Computed values

Pd(111) bonded to HfO2(101) (tetragonal zirconia structure) was studied in r2SCAN+rVV10, where its equilibrium interfacial distance d0 equals 2.03 Å.
Zr4IrCu (Cmmm, No. 65) was studied in r²SCAN, where its spectral extent of optical hyperbolicity equals 0.00 eV and its average interband ε₂ between 800 and 2500 nm equals 52.
CoTeSe2 (P21/m, No. 11) was studied in r2SCAN+rVV10, where its bare Drude plasma energy equals 2.46 eV, its lowest principal unscreened plasma frequency equals 1.49 eV, its ħω of the lowest plasmon equals 19.77 eV, its total solar absorptance of an opaque surface equals 52 %, its visible light transmittance of a 10 nm film equals 25 % and its spectral extent of optical hyperbolicity equals 0.00 eV.
Within r²SCAN, NbVFe2 (P4/mmm) is found to have an unscreened plasma frequency of 4.93 eV, a square root of the mean-square Fermi velocity of 4.10 ×10⁵ m/s, a figure of merit ρ0λ of 8.81 ×10⁻¹⁶ Ω m², a minimum plasma energy ħω_p of 4.12 eV, a maximum plasma frequency of 5.29 eV and a ρ × λ (best axis) of 7.75 ×10⁻¹⁶ Ω m².
Within r²SCAN, Ti3AuC (Cmcm, No. 63) is found to have a λ at the reflectance dip of 400 nm and a reflectivity at the bottom of the spectral dip of 41 %.
TlAgUS3 (Cmcm, No. 63) was studied in r2SCAN+rVV10, where its n(Tl 6s) per atom summed over filled states equals 1.9, its occupied Tl 6s band center relative to the valence band maximum equals -5.14 eV, its n(Tl 6p) per atom summed over filled states equals 0.9, its n(Ag 4d) per atom summed over filled states equals 9.7, its occupied Ag 4d band center relative to the valence band maximum equals -4.77 eV and its n(U 6d) per atom summed over filled states equals 2.4.
Within r²SCAN, Hg2CdSeS2 (Cmc21, No. 36) is found to have a volume per atom of 27 Å^3/atom.
SrMgPdGa (R3m, No. 160) was studied in r²SCAN, where its L* value equals 82, its a* coordinate in CIELAB color space equals -6, its colour coordinate b* equals 12 and its C* (CIELAB color) equals 13.
C8H4ClNO2Te (P21/c, No. 14) was studied in r2SCAN+rVV10, where its n(C 2p) per atom summed over filled states equals 2.7, its occupied C 2p band center relative to the valence band maximum equals -5.56 eV, its n(H 1s) per atom summed over filled states equals 0.7, its occupied H 1s band center relative to the valence band maximum equals -6.81 eV, its n(O 2p) per atom summed over filled states equals 4.2 and its occupied O 2p band center relative to the valence band maximum equals -5.73 eV.
Within r²SCAN, La2Ir7 (P63/mmc) is found to have a DOS(EF) (with SOC) of 0.93 per eV per atom and an E_coh with spin-orbit coupling of 6.34 eV atom⁻¹.
Within r2SCAN+rVV10, CrH16C8O2Br2 (P-1, No. 2) is found to have a n(Cr 3d) per atom summed over filled states of 4.5, an occupied Cr 3d band center relative to the valence band maximum of -1.66 eV, a n(H 1s) per atom summed over filled states of 0.6, an occupied H 1s band center relative to the valence band maximum of -6.73 eV, a n(C 2p) per atom summed over filled states of 2.7 and an occupied C 2p band center relative to the valence band maximum of -6.85 eV.
Within r²SCAN, TiNi4Pt (F-43m, No. 216) (remark: metallic, and in good metals electrons carry most of the heat) is found to have a Pugh's ductility index (B/G) of 2.08, a longitudinal acoustic velocity of 5.80 km s⁻¹, a transverse wave speed cT of 3.14 km s⁻¹, an average acoustic velocity of 3.50 km s⁻¹, a θ_Debye of 456 K and a minimum phonon thermal conductivity of 1.3 W/mK.
the (110) CuGaSiSe4 surface (I-4, No. 82) (top layer SiSe2, then CuGaSe2, from the bulk band edges) was studied in r²SCAN, where its surface ionisation energy equals 5.8 eV.
magnetoplumbite-type CA6 was studied in G₀W₀@r2SCAN, where its calculated lowest direct G₀W₀ quasiparticle gap including SOC equals 7.78 eV and its calculated G0W0+SOC direct–fundamental gap difference equals 0.00 eV.
CuIr2O6 (P321, No. 150) was studied in r2SCAN+U, where its electronic DOS at the Fermi energy equals 0.58 per eV per atom.
Within r²SCAN, Cu at infinite dilution in fcc elemental silver (remark: it replaces Ag) is found to have a solution energy relative to the elemental solute of 0.42 eV, a dissolution energy at saturation of 0.42 eV, a volume change of -5.3 Å³ per solute atom and a maximum binding energy between the solute and a neighbouring vacancy of -0.02 eV.
Ti6AgIn5 (Cmmm, No. 65) was studied in r²SCAN, where its bulk elastic modulus equals 101 GPa.
Pt(111) bonded to La2O3(0001) (A-type sesquioxide type) was studied in r2SCAN+rVV10 (remark: this method failed a lab check: a work of adhesion's change between two substrates), where its separation work equals 1.39 J/m², its adhesion work (no more than twice the surface energy of the metal) equals 1.39 J/m² and its contact angle equals 110 °.
Y4CBiSb (Cmcm) was studied in r2SCAN+rVV10, where its Bader partial charge averaged over Y sites equals 1.58 e, its Bader partial charge averaged over C sites equals -2.32 e, its Bader partial charge averaged over Bi sites equals -1.94 e and its Bader partial charge averaged over Sb sites equals -2.04 e.
Within r²SCAN, MgNiRhZn (F-43m) is found to have a Bader partial charge averaged over Mg sites of 1.59 e, a Bader partial charge averaged over Ni sites of -0.53 e, a Bader partial charge averaged over Rh sites of -1.22 e and a Bader partial charge averaged over Zn sites of 0.16 e.
Within r2SCAN+D3(BJ)-ATM+SOC, ordered Ta0.5Nb0.5Zn3 (Pmm2, No. 25) is found to have a N(E) within ~0.4 eV of EF of 0.512 states/eV per atom.
BaSr2PbTe4 (Pmmm, No. 47) was studied in r2SCAN+rVV10, where its ρ equals 5.63 g/cm3, its E_hull (compound itself excluded from the hull) equals 22 meV atom⁻¹ and its cohesive energy equals 4.05 eV atom⁻¹.
ordered Mg0.5Zn0.5Na2SiSe4 (Amm2, No. 38) (under 3 GPa) was studied in HSE06, where its distance from Mg to its farthest first-shell neighbor equals 2.542 Å and its ΔV/V equals -6.929 %.
Bi2ScIrO8 (Cmmm, No. 65) was studied in r²SCAN, where its electric field gradient Vzz at Bi equals 13.3 ×10²¹ V/m², its unsigned quadrupole coupling constant (QCC) of Bi equals 136 MHz, its highest Bi NQR frequency equals 22.7 MHz, its electric field gradient Vzz at Sc equals 5.89 ×10²¹ V/m² and its electric field gradient asymmetry η at the scandium nucleus equals 0.14.